Simulation summary

r2SCAN+rVV10 with HSE06 band edges gives the CaCd2As2 (0001)/gallium arsenide (111)B heterointerface a hole barrier from CaCd2As2 into GaAs of 0.194 eV and an electron barrier from GaAs into CaCd2As2 of -0.206 eV.

r2SCAN+rVV10 gives Li2SnBr6 (R-3) (at a pressure of 4 GPa) a computed E_g of 2.49 eV.

DFT (r2SCAN) predicts that W2CuAl (Pmmm) (in the unit cell of Ti2CuAl) has a mean nearest-neighbor separation of 2.666 Å and an average W-site bond length (12 nearest neighbors) of 2.771 Å.

DFT (r2SCAN) predicts that TiNiGe (Pnma) has a ρλ along the worst axis of 196 ×10⁻¹⁶ Ω m².

DFT (r2SCAN) gives LaAgO2 (R-3m) a formation energy per atom of -2.37 eV/atom.

r2SCAN+rVV10 gives CoGa2Se4 (P-3m1) a density of electronic states at ε_F of 0.17 per eV per atom.

hybrid DFT (HSE06) gives LiTlTiF6 (P312) ((0001) plane strained biaxially by -1.5%) an out-of-plane strain ε_⊥ for the (0001) orientation of 1.461 %.

rVV10 predicts that an In-on-Cd substitution (InCd) in MgCdI4 (R-3m) (substitution level 1/4) (remark: doubtful: the moment doesn't fit the electron count, so bands are partly filled on this k-mesh) has a computed largest energy gap near the Fermi level of 0.767 eV and a computed E_LUMO − E_HOMO of 0.000 eV.

DFT (r2SCAN) gives CsBa4CuTa2Nb4O20 (Pm) a computed E_g of 1.07 eV.

r2SCAN+rVV10 predicts that HfWS2Se2 (P-3m1) has an elastic stiffness coefficient c33 of 44.12 GPa, an elastic stiffness coefficient c44 of 15.66 GPa and a polycrystalline Poisson's ratio ν (Hill average) of 0.192.

DFT (r2SCAN) gives PdPt4Ag (P4/mmm) a colour parameter L* of 88, an a* coordinate in CIELAB color space of 1, a b* of 4 and a C* (CIELAB color) of 4.

PET-OMAD-S (machine-learned potential) predicts that a Ti7Rh(100) slab (Immm) (6.1 Å thick film) has a surface energy γ of 2.02 J/m2.

r2SCAN+rVV10 gives InGeSiP (Pmn21) a formation energy per atom of -0.16 eV/atom.

r2SCAN shifted to the HSE06 gap gives BaZn2F6 (C2/m) a refractive index n_a at 589 nm of 1.45, an index of refraction for b-polarized light (589 nm) of 1.47 and a refractive index at 589 nm normal to the ab plane of 1.47.

r2SCAN+rVV10 gives HgCdTe2 (I-42d) an electron effective mass in the ab plane of 0.041 m₀ and a m_e* along c of 0.041 m₀.

DFT (r2SCAN) predicts that LaAl3(BO3)4 (R32) has an O c-axis RMS displacement at 298 K of 0.081 Å and an O RMS displacement ⊥ c at 298 K of 0.068 Å.

DFT (r2SCAN) predicts that SrSnF6 (R-3) has a NN Sn–F separation of 1.97 Å and a NN Sr–F separation of 2.67 Å.

DFT-PBEsol predicts that Ba2CaAu (Pmmn) (-2.4% equibiaxial strain in (100), other strain components zero) has a computed E_g of 0.00 eV.

DFT (r2SCAN) predicts that NiRuSi (Pnma) has a principal component of the electric field gradient at the nickel site of 2.31 ×10²¹ V/m², an EFG asymmetry parameter η at the Ni site of 0.30, an abs(C_Q) for Ni of 9.06 MHz, a highest zero-field quadrupole resonance frequency of the Ni nuclei of 4.60 MHz, a principal component of the electric field gradient at the ruthenium site of 3.65 ×10²¹ V/m² and an EFG asymmetry parameter η at the Ru site of 0.73.

r2SCAN+rVV10 with HSE06 band edges gives the cubic cadmium selenide (110)/magnesium heptaboride (001) heterointerface, lattice match 2 a hole barrier from CdSe into MgB7 of 0.229 eV and an electron barrier from MgB7 into CdSe of -0.534 eV.

DFT (r2SCAN) gives a La4Ti3O12(0001) slab (R-3) (La-terminated, with 3 O beneath, from the bulk band edges) an E_vac − E_VBM of 5.48 eV.

DFT (r2SCAN) predicts that SrCaAu10 (Pmmm) has a Sr 4d partial density of states at the Fermi level per eV per Sr atom of 0.35, a Ca 3d partial density of states at the Fermi level per eV per Ca atom of 0.25 and an Au 5d partial density of states at the Fermi level per eV per Au atom of 0.084.

DFT (r2SCAN) predicts that BaV6S8 (R-3) has an abs(C_Q) for V of 4.69 MHz and a highest zero-field quadrupole resonance frequency of the V nuclei of 0.967 MHz.

rVV10 gives L12 TiPd3 (Pm-3m) a computed E_g of 0.00 eV.

HSE06 + spin-orbit coupling gives holes in PbBi4Te7 (P-3m1) a thermopower at 900 K for a doping level of 1e+20 cm⁻³ of 152 uV/K.

r2SCAN + spin-orbit coupling predicts that electrons in SrLaCuTe2S (Cmcm) (remark: The undoped crystal's own electrons and holes change the coefficient by 10 μV/K or more up to 10¹⁸ per cm³ at 900 K, and the second set's often at heavier doping and lower temperature too. Those values hang on the gap, and on giving electrons and holes the same relaxation time. r2SCAN usually makes a gap too narrow. HSE06 gives these bands a gap of 1.07 eV) has a thermopower at 900 K for a doping level of 1e+18 cm⁻³ of -456 uV/K, a thermopower at 900 K for a doping level of 1e+19 cm⁻³ of -373 uV/K, a thermopower at 900 K for a doping level of 1e+20 cm⁻³ of -188 uV/K and a thermopower at 900 K for a doping level of 1e+21 cm⁻³ of -61 uV/K.

hybrid DFT (HSE06) gives Mg on Ti's site next to N on O's site in anatase TiO2 (I41/amd) (remark: Mg_Ti–N_O(+5) has rearranged away from the named sites; Mg_Ti–N_O(+5) may not be converged) a metastable transition level ε(+5/+4) measured from the VBM of 2.92 eV and a metastable transition level ε(+5/+4) measured down from the CBM of 0.73 eV.

DFT (r2SCAN) gives Cu2ZrP2 (P-3m1) (+1.5% uniaxial strain along [0001]) a mean lateral strain ε_lat of -0.361 %.

RPA on RPBE's orbitals, for r2SCAN's lowest face gives rock-salt CaSe a surface energy γ (RPA) of 0.52 J/m2.

r2SCAN+rVV10 predicts that Li4Y3PuTe8 (R-3m) has a convex hull distance ΔE_hull of 2 meV per atom, a cohesive energy of the solid of 4.18 eV/atom, a ρ of 5.63 g/cc and a formation energy E_f calculated with spin–orbit coupling (SOC) of -1.466 eV/atom.

hybrid DFT (HSE06) gives TbS2 (P21/c) (remark: 4f levels left out) a computed E_g^dir of 1.87 eV.

r2SCAN+rVV10 predicts that amorphous Si29Sn29In26Zn16 oxide (remark: a learned potential made the glass) has a 300 K min. thermal conductivity (Cahill-Pohl) of 0.96 W/m·K, a high-temperature amorphous limit of thermal conductivity (Cahill–Pohl) of 1.1 W/m·K, a longitudinal speed of sound of 5.22 km/s and a v_T of 2.69 km/s.